DFT results

Q: What does r²SCAN+DMFT at 600 K with a fixed double counting give for Mn₅Ga (space group Cmmm, #65) (double counting: fixed, kelvin: 600)?
A: The relative change in ρ at one-tenth of the assumed scattering rate is 1 %.

Task: estimate the r²SCAN+DMFT at 600 K with no U on the anions result for AcVO₃ (space group Pm3̄m, #221) (double counting: following, bands: r2scan, kelvin: 600).
Answer: relative change in ρ at one-tenth of the assumed scattering rate 20 % and paramagnetic DMFT electronic thermal conductivity at 600 K 5.7 W/mK

Task: estimate the r²SCAN+DMFT at 600 K with a fixed double counting result for HfMn₆GaSn₅ (space group P6̄m2, #187).
Answer: relative change in ρ at one-tenth of the assumed scattering rate 1 %, DMFT-calculated S²/ρ in the PM phase at 600 K 0.0 μW/(cm K²) and paramagnetic DMFT electronic thermal conductivity at 600 K 6.7 W/mK

Q: What does r²SCAN+DMFT at 1300 K with U = 1 eV and J = 0.1 eV give for NaRuO₂ (space group C2/m, #12) (u: 1.0, j: 0.1, double counting: following, bands: r2scan, kelvin: 1300)?
A: The relative change in ρ at one-tenth of the assumed scattering rate is 62 %.

Q: What does r²SCAN+DMFT at 600 K with J = 0.95 eV and a fixed double counting give for TiVMn₃Fe₄Si₃ (space group P3m1, #156) (j: 0.95, double counting: fixed, bands: r2scan, kelvin: 600)?
A: The relative change in ρ at one-tenth of the assumed scattering rate is 74 %.